When In2Al2N3As [Pmm2] is calculated with PBEsol, the cell volume is 122.2 Å³ and the number of formula units Z is 1.

We ran PBEsol on ZrPdGe [Pnma] and found that its cell volume V is 200.7 Å³ and its number of atoms in the cell is 12.

When KCoRuP2 [I-4m2] is calculated with r²SCAN, the unit cell volume is 190.2 Å³ and the number of atoms in the cell is 10.

When H2PbAlO2F3 [P-1] is calculated with CHGNet 0.3.0 (machine-learned potential), the cell volume V is 206.5 Å³ and the number of formula units Z is 2.

When CsCuS6 [P-1] is calculated with BLYP (remark: it relaxed far from the starting structure), the cell volume V (Z = 4) is 1576 Å³.

When PbH4 [C2/c] is calculated with PET-MAD-S 1.6+D3(BJ) (machine-learned potential), the cell volume V is 330.0 Å³ and the number of atoms in the cell is 20.

When ZrNbSi2 [Amm2] is calculated with r²SCAN, the cell volume is 131.2 Å³, the number of formula units Z is 2 and the volume per atom is 16.40 Å³.

When Pd [R-3m] is calculated with optPBE-vdW, the unit-cell volume (hexagonal axes, 9 atoms) is 139.8 Å³.

We ran PBEsol on GeTaCSn [P3m1] and found that its conventional cell volume (Z = 3) is 227.8 Å³ and its volume per atom is 18.98 Å³.

When VAu5Ga2 [Pmc2_1] is calculated with r²SCAN, the cell volume V is 272.2 Å³ and the number of atoms in the cell is 16.

When Ba2PaSbO6 [R3] is calculated with r²SCAN, the cell volume V (hexagonal axes, 30 atoms) is 513.0 Å³.

When WPtCuZn [F-43m] is calculated with r²SCAN, the unit cell volume is 227.7 Å³ and the number of formula units Z is 4.

When La2Au5Zn5 [Pmmm] is calculated with r²SCAN, the unit cell volume (12 atoms) is 233.5 Å³ and the volume per atom is 19.46 Å³.

When SrCa3Ni4 [P3m1] is calculated with PBEsol, the unit cell volume is 198.7 Å³ and the number of formula units Z is 1.

When Pb2HfTiO6 [Imm2] is calculated with LAK, the conventional cell volume is 272.1 Å³ and the number of formula units Z is 2.

We ran r²SCAN on Na4Bi2HgO8 [P2] and found that its unit cell volume is 212.8 Å³ and its number of atoms in the cell is 15.

When Zn3AlO4 [I-42m] is calculated with r²SCAN, the unit cell volume is 188.8 Å³, the number of formula units Z is 2 and the volume per atom is 11.80 Å³.

When ordered Cd0.75Mg0.25S0.5Se0.5 [P3m1] is calculated with r²SCAN, the unit cell volume (8 atoms) is 211.7 Å³ and the volume per atom is 26.46 Å³.

We ran EAM (force field) on Ag2CuTi [P3m1] and found that its unit cell volume is 65.37 Å³, its number of atoms in the cell is 4 and its volume per atom is 16.34 Å³.

We ran optB86b-vdW on Hg3HfTe2F6 [P-3m1] and found that its unit cell volume is 267.8 Å³ and its number of formula units Z is 1.

We ran r²SCAN on MgSe2O5 [Pbcn] and found that its conventional cell volume is 428.5 Å³ and its number of atoms in the cell is 32.

We ran r²SCAN on Au3Zn2 [C2/m] and found that its volume of the unit cell (Z = 2) is 160.3 Å³.

When RaAcS2 [R-3m] is calculated with r²SCAN, the cell volume V (hexagonal axes) is 380.5 Å³, the number of formula units Z is 3 and the volume per atom is 31.71 Å³.

When MgAl2N2F2 [F-43m] is calculated with r²SCAN, the unit cell volume (Z = 8) is 608.8 Å³.

When FeZn2 [Cmcm] is calculated with SevenNet-l3i5 (machine-learned potential), the unit-cell volume is 164.5 Å³ and the number of formula units Z is 4.

We ran PET-OMat-S (machine-learned potential) on Sr2AlSbO6 [Fm-3m] and found that its conventional cell volume (40 atoms) is 485.7 Å³.

We ran PET-OMat-S (machine-learned potential) on ErPdBi [F-43m] and found that its cell volume V (12 atoms) is 300.2 Å³.

When Na2CoSiO4 [C2/m] is calculated with PET-OMat-S (machine-learned potential), the volume of the unit cell is 158.4 Å³, the number of formula units Z is 2 and the volume per atom is 9.899 Å³.

When Ni2AgAl4 [R-3m] is calculated with MACE-MPA-0 (machine-learned potential), the unit cell volume (hexagonal axes) is 343.8 Å³ and the number of formula units Z is 3.

We ran r²SCAN on Ta3O7F [Cmmm] and found that its unit cell volume (22 atoms) is 267.5 Å³.

We ran PBEsol on FeIrCuZn [F-43m] and found that its unit cell volume (16 atoms) is 203.0 Å³ and its volume per atom is 12.68 Å³.

We ran PET-OMat-S (machine-learned potential) on NbAs [I4_1md] and found that its unit cell volume (8 atoms) is 143.0 Å³.